Compound, Symmetry, System, Method, Longest Ge–neighbour distance in the first coordination sphere [angstrom], Volume strain εV [%]
Ge5Si4C, Imm2, at 5 GPa, DFT (r2SCAN), 2.365, -4.705